monoclinic KSr2AcTe4 [P2/m] by r2SCAN+rVV10 -> mean K Bader volume 20.9 Å^3, mean Sr Bader volume 20.9 Å^3, mean Ac Bader volume 28.1 Å^3, mean Te Bader volume 53.8 Å^3
monoclinic AgBi3S5 [C2/m], p-type carriers by r2SCAN+SOC (remark: The undoped crystal's own electrons and holes change the coefficient by 10 μV/K or more up to 10¹⁹ per cm³ at 600 K and up to 10²⁰ at 900 K, and the second set's often at heavier doping and lower temperature too. Those values, of which some even have their sign reversed, hang on the gap, and on giving electrons and holes the same relaxation time. r2SCAN usually makes a gap too narrow) -> (PF/τ)_max (300 K) 14 ×10¹⁰ W/(m K² s), (PF/τ)_max (600 K) 28 ×10¹⁰ W/(m K² s), (PF/τ)_max (900 K) 36 ×10¹⁰ W/(m K² s)
rhombohedral BaHf(BO3)2 [R-3c], Be_B defect by r2SCAN with HSE06 band edges (remark: further charges may be stable) -> ZPL energy for electron capture by the 0 charge state 5.24 eV, lattice reorganization energy λ (e⁻ capture, initial q = 0) 1.48 eV, average phonon energy ⟨ħω⟩ for electron trapping at a defect of charge 0 64 meV, lower-bound Huang-Rhys factor for capture of an electron by the defect with charge 0 23.0, classical electron capture barrier ΔE_b (initial charge 0) 2.39 eV, peak emission energy E_em for electron capture at charge 0 (if radiative) 3.76 eV
Th3NpN6 [R-3] by DFT (r2SCAN) -> d_NN(Np–N) 2.18 Å, d_NN(Th–N) 2.40 Å
La3Cu3Al8 [Immm] by DFT (r2SCAN) -> modulus of rigidity 45.8 GPa, Young's modulus 115 GPa, negative ratio of transverse to axial strain 0.25, D_calc 4.90 g/cm³, hydrostatic bulk modulus 75.2 GPa, universal anisotropic index 0.86
orthorhombic Sr2SnO4 [Cmce], Gd_Sr defect by hybrid DFT (HSE06) (remark: further charges may be stable; 4f levels left out) -> charge-state transition level (+/−) referenced to the VBM 4.55 eV, charge-state transition level (+/−) under the CBM 0.05 eV
TiB2 on InAs(110) by r2SCAN with HSE06 band edges (remark: this method failed a lab check: a barrier's change between two contacts on one III–V crystal; this method failed a lab check: a barrier's change between two nitrides or other such compounds on Si or Ge) -> n-SBH -0.43 eV, p-SBH 0.68 eV
1L-WSSe/1L-HfSeS by HSE06 with r2SCAN's spin-orbit shift -> calculated band gap E_g of HfSeS 1.41 eV, calculated band gap E_g of WSSe 1.90 eV